Computed values

When BaGeS3 (space group P2_1/c, No. 14) is calculated with derived from HSE06 and from an estimate of the branch point (r2SCAN+rVV10), the shifted branch point energy E_BP above the conduction band edge is -1.584 eV.

We ran derived from HSE06 and from an estimate of the branch point (r2SCAN) on Ruddlesden-Popper Ba2SnO4 (space group I4/mmm) and found that its shifted branch point energy E_BP above the conduction band edge is -1.304 eV.